Compound & Space group & System & Method & Longest Ge–X distance (X = first-shell neighbor) [Å] & Relative volume variation [%] \\
\hline
PbGe₂Si₅ & Pmm2, #25 & at 4 gigapascals & r2SCAN meta-GGA & 2.388 & -4.618 \\